Simulation summary

Calculations on Mn$_{7}$F$_{16}$ [R$\bar{3}$] with r2SCAN+U yield a mean Bader charge (Mn) of 1.78 e and a mean Bader charge (F) of -0.78 e.
Calculations on Cs2Sc7CCl18 [R-3] with r2SCAN+rVV10 yield a mean Bader charge (Cs) of 0.89 e, a mean Bader charge (Sc) of 1.91 e, a mean Bader charge (C) of -2.22 e and a mean Bader charge (Cl) of -0.72 e.